Simulation summary

formula & space group & theory & distance between the nearest potassium and bromine atoms [Å] & distance between the nearest cesium and bromine atoms [Å] \\
\hline
tetragonal ordered Cs$_{0.8}$K$_{0.2}$Br & I4/mmm, no. 139 & r2SCAN+rVV10 & 3.33 & 3.49 \\